Simulation summary

Task: estimate the SevenNet-0 (machine-learned potential) result for CrGa2As2 (space group Ibam).
Answer: E_f -0.2 eV atom⁻¹

Q: What does r²SCAN give for Y2Ni2Si (space group C2/c, no. 15)?
A: The E_f is -0.6 eV atom⁻¹.

Q: What does PET-OMAD-S (machine-learned potential) give for ordered AgHgScTe0.5S2.5 (space group P1, no. 1)?
A: The E_f is -0.7 eV atom⁻¹.

Task: estimate the r²SCAN+rVV10 result for GeO2 (space group P41212, no. 92) (spin-restricted).
Answer: E_f -1.8 eV atom⁻¹
In the lab, GeO2 (phase not stated) shows a formation enthalpy of -538 kJ/mol (298 K).

Q: What does MACE-MPA-0+D3(BJ) (machine-learned potential) give for K2PtIBr3 (space group Amm2, no. 38)?
A: The E_f is -1.3 eV atom⁻¹.

Task: estimate the rMS-RPBEl result for ordered HgS0.4Se0.2Te0.4 (space group R3m, no. 160) (remark: doubtful: it includes the strain energy of another functional's geometry).
Answer: E_f -0.1 eV atom⁻¹

Task: estimate the r²SCAN result for Sc10Ge3Te3 (space group P-62m, no. 189).
Answer: E_f -0.9 eV atom⁻¹

Task: estimate the r²SCAN result for Nb4AlC2 (space group Cmcm).
Answer: E_f -0.6 eV atom⁻¹

Q: What does r²SCAN+D3 give for δ-Er2S3?
A: The E_f is -2.4 eV atom⁻¹.

Q: What does TM give for ZrPd2Ga (space group Fm-3m)?
A: The E_f is -0.7 eV atom⁻¹.

Q: What does r²SCAN give for K5BaH7 (space group Cmcm, no. 63)?
A: The E_f is -0.3 eV atom⁻¹.

Q: What does r²SCAN give for CaSc2Pd9 (space group R-3m, no. 166)?
A: The E_f is -0.6 eV atom⁻¹.